Formula, Symmetry, Functional, Magnetic moment per formula unit [μB]
ThMnGe2, "Cmcm, no. 63", r²SCAN, 0.00
NaCuSiS3, "Cc, no. 9", r2SCAN+rVV10, 0.00
CsCaCo2O6, Fm-3m, r²SCAN, 7.01
La2Te2S, "Pnma, no. 62", r2SCAN+rVV10, 0.00